Q: What does DFT (r2SCAN) give for ScPdCu (No. 63)?
A: The cell volume V is 195.4 Å³ and the number of atoms in the cell is 12.

Task: estimate the DFT (r2SCAN) result for MgZnSSe (No. 156).
Answer: volume of the unit cell (4 atoms) 90.92 Å³ and volume per atom 22.73 Å³

Task: estimate the LAK result for gamma titanium aluminide.
Answer: conventional cell volume (2 atoms) 32.88 Å³ and volume per atom 16.44 Å³

Q: What does HSE06+D3 give for copper(I) tetrabromoaluminate (No. 112)?
A: The cell volume V is 330.5 Å³, the number of formula units Z is 2 and the volume per atom is 27.54 Å³.